First-principles data

| Compound | Symmetry | System | Functional | Remark | Result |
|---|---|---|---|---|---|
| Au$_3$Ba$_4$(0001) surface | R$\bar{3}$m, no. 166 | 9.1 Å film | r²SCAN+rVV10 | - | density of states N(E) averaged over approximately E$_F$ ± 0.2 eV 1.064 states/eV per atom |
| ordered W$_{0.5}$Mo$_{0.5}$S$_2$ | Cmm2, no. 35 | substitutional F on the S site, site 4e at 0 0.12 0.33 | r²SCAN+rVV10 with HSE06 band edges | - | zero-phonon line for electron capture in charge state +1 0.82 eV; Franck–Condon shift for electron capture at charge +1 0.26 eV; avg. phonon energy (e⁻ capture at q = +1) 18 meV; lower bound on the Huang–Rhys factor S for electron capture in charge state +1 14.6; classical ΔE$_b$ for nonradiative electron capture at charge +1 0.30 eV; emission peak energy for radiative electron capture in charge state +1 0.56 eV |
| V$_2$MoN | C2/m, no. 12 | - | PET-OMat-S (machine-learned potential) | - | minimum optical phonon frequency ω$_{min}$ at the Γ point (imaginary modes negative) 190.2 1/cm |
| CoFeSi | P$\bar{6}$2m, no. 189 | - | HISS | - | theoretical band-gap energy 0.0 eV |
| RuAsTe | P2$_1$/c, no. 14 | conduction-band electrons | r²SCAN+SOC | The undoped crystal's own electrons and holes change the coefficient by 10 μV/K or more up to 10¹⁸ per cm³ at 900 K, and the second set's often at heavier doping and lower temperature too. Those values hang on the gap, and on giving electrons and holes the same relaxation time. r2SCAN usually makes a gap too narrow. HSE06 gives these bands a gap of 1.60 eV | Seebeck coefficient at 300 K and a carrier concentration of 1e+18 cm⁻³ -538 μV/K; Seebeck coefficient at 300 K and a carrier concentration of 1e+19 cm⁻³ -346 μV/K; Seebeck coefficient at 300 K and a carrier concentration of 1e+20 cm⁻³ -183 μV/K; Seebeck coefficient at 300 K and a carrier concentration of 1e+21 cm⁻³ -63 μV/K |
| clinopyroxene MgCaGe$_2$O$_6$ | - | - | GW (G₀W₀@r²SCAN) | - | theoretical band-gap energy 6.3 eV |
| AmAgRaS$_3$ | C2/m, no. 12 | - | r²SCAN+rVV10 | - | volume 26 Å^3/atom |
| AuNbTiZr | P4mm, no. 99 | - | GGA-PBEsol | doubtful | Fermi velocity averaged over the Fermi surface 3.319 10⁵ m/s |
| Ni$_2$Sr$_2$GeN | Immm, no. 71 | - | r²SCAN | - | net magnetization 0.11 T; P(E$_F$) -48 % |
| Eu$_2$TeF$_2$ | I4/mmm, no. 139 | - | r²SCAN shifted to the HSE06 gap | - | theoretical E$_{onset}$ − E$_g$ 0.17 eV; direct optical absorption onset E$_{onset}$ at 10 μm⁻¹ 2.71 eV; α at 589 nm (direct transitions only) 0.00 per μm; maximum theoretical PV efficiency for a 0.5-micrometer-thick absorber (direct absorption only) 13.3 % |
| Pd$_3$Sr$_5$ | I4/mcm, no. 140 | - | r²SCAN | - | unscreened Drude plasma frequency ħω_p 2.14 eV; minimum unscreened ħω_p over polarizations 1.87 eV; energy of the lowest plasmon mode 6.54 eV; localized surface plasmon resonance quality factor −ε$_1$/ε$_2$ at 633 nm 0.35; solar absorptance of an opaque sample 46 %; visible light transmittance of a 10 nm film 41 % |
| Cu$_3$O$_2$ | R$\bar{3}$m, no. 166 | - | r²SCAN, harmonic | - | upper limit of the r2SCAN phonon spectrum 678 1/cm; lowest cell-doubling phonon frequency (r2SCAN, negative if imaginary) 40 1/cm; ω$_{upper}$/ω$_{lower}$ of the lowest phonon gap (r2SCAN, 1 if none) 1.35; r2SCAN harmonic volumetric specific heat at 298 K 2.654 MJ/(m³·K) |
| Mn$_2$EuO$_3$ | P$\bar{3}$m1, no. 164 | - | HSE | - | theoretical band-gap energy 1.0 eV |
| Y3As2P | Fddd | - | r²SCAN | - | worst-axis ρ$_{0λ}$ 112 ×10⁻¹⁶ Ω m² |
| Nb$_2$Sr$_4$O$_9$ | P$\bar{1}$, no. 2 | - | r²SCAN | - | energy above the convex hull 29 meV atom⁻¹; cohesion energy 6.19 eV per atom; D$_{calc}$ 5.21 g/cm3 |
| Au$_3$AgY$_2$ | P4mm, no. 99 | - | r²SCAN | - | theoretical band-gap energy 0.0 eV |
| La3AgSn3 | C2/m | - | r²SCAN | - | electric field gradient V$_{zz}$ at Ag 3.92 ×10²¹ V/m²; η of the EFG at Ag 0.55 |
| AlW$_2$V$_5$ | I4/mmm, no. 139 | - | r²SCAN | - | absorption cross section per particle volume (C$_{abs}$/V) for a small sphere immersed in water, 400 to 700 nm 11 μm²/μm³; absorption cross section per particle volume (C$_{abs}$/V) for a small sphere immersed in water, 700 to 1350 nm 3.7 μm²/μm³ |
| VTiTa$_4$N$_6$ | P$\bar{6}$, no. 174 | - | GGA-PBEsol | - | volume 11 Å^3/atom |
| rock-salt scandium arsenide | - | - | r²SCAN+SOC | The undoped crystal's own electrons and holes change the coefficient by 10 μV/K or more up to 10²¹ per cm³ at 300 K, up to 10²¹ at 600 K and up to 10²¹ at 900 K, and the second set's often at heavier doping and lower temperature too. Those values, of which some even have their sign reversed, hang on the overlap, and on giving electrons and holes the same relaxation time. r2SCAN can close a real gap. HSE06 gives these bands no gap | intrinsic Seebeck coefficient at 300 K with DOS scattering -1 μV/K; intrinsic Seebeck coefficient at 600 K with DOS scattering -2 μV/K; intrinsic Seebeck coefficient at 900 K with DOS scattering -3 μV/K |
| Ni$_2$BaSi | Pmmn, no. 59 | Se at infinite dilution | r²SCAN | it replaces Si | ΔH$_{soln}$ (at solute saturation) 3.01 eV; solute relaxation volume 2.5 Å³ per solute atom |
| InYLa | P6$_3$/mmc, no. 194 | - | r²SCAN | - | worst-axis ρ$_{0λ}$ 24.1 ×10⁻¹⁶ Ω m²; charge-current spin polarization P$_j$ 39 % |
| monoclinic HfO2 | P21/c | La on Hf's site next to Zr on Hf's site | PBE0 | the host may rearrange around La_Hf(+2) | binding energy for ($\mathrm{La_{Hf}}$-$\mathrm{Zr_{Hf}}$)$^{2+}$ from $\mathrm{La_{Hf}}^{2+}$ + $\mathrm{Zr_{Hf}}^{0}$ (energy cost of separating the pair) -0.02 eV |
| Pb$_3$Li$_4$O$_8$ | R$\bar{3}$m, no. 166 | - | r²SCAN | - | effective mass of electrons 0.38 m₀ |
| CrHgCsBr$_6$ | P312, no. 149 | - | r²SCAN+U+rVV10 | - | formation enthalpy -1.0 eV per atom |
| Ca2Ni4InSi3 | P-4m2 | - | r²SCAN | - | volume 16 Å^3/atom |
| tetragonal CuInSe$_2$ (110) with a tetragonal AlGaAs$_2$ (100) [zincblende (110)] overlayer | - | - | r²SCAN+rVV10 | not checked against measurements | ΔE$_v$ (film relative to the substrate) -0.28 eV; ΔE$_c$ (film relative to the substrate) 1.07 eV |
| amorphous Al$_2$O$_3$-BaO-La$_2$O$_3$-SiO$_2$ (molar ratio 24.6:43.5:20.3:11.6) | - | - | r²SCAN+rVV10 | a learned potential made the glass | Cahill-Watson-Pohl minimum thermal conductivity at T = 300 K 0.72 W/(m K); Cahill–Pohl κ$_{min}$ in the high-temperature limit 0.77 W/(m K); compressional wave velocity 4.49 km/s; transverse acoustic velocity 2.23 km/s |
| IrBaO$_4$ | P$\bar{1}$, no. 2 | - | r²SCAN | has imaginary modes; without LO-TO splitting | highest phonon wavenumber at q = 0 (without LO–TO splitting) 789 1/cm |
| P4/nmm Ta2Se(001) on P42/mnm GeO2(100) | - | - | r²SCAN+rVV10 | this method failed a lab check: work of separation | ideal work of separation 0.419 J/m² |
| BiCaS$_2$Cl | C2/m, no. 12 | - | r²SCAN+rVV10 shifted to the HSE06 gap | - | direct optical absorption onset E$_{onset}$ at 1 μm⁻¹ 3.25 eV; theoretical E$_{onset}$ − E$_g$ 0.44 eV; direct optical absorption onset E$_{onset}$ at 10 μm⁻¹ 3.55 eV; α at 589 nm (direct transitions only) 0.00 per μm; maximum theoretical PV efficiency for a 0.5-micrometer-thick absorber (direct absorption only) 2.4 % |
| Tb$_2$BaO$_4$ | Pnma, no. 62 | - | r²SCAN | - | second-order elastic constant C$_{11}$ 185 GPa; second-order elastic constant C$_{12}$ 73.4 GPa; second-order elastic constant C$_{13}$ 77.2 GPa; second-order elastic constant C$_{22}$ 262 GPa; second-order elastic constant C$_{23}$ 89.4 GPa; second-order elastic constant C$_{33}$ 204 GPa |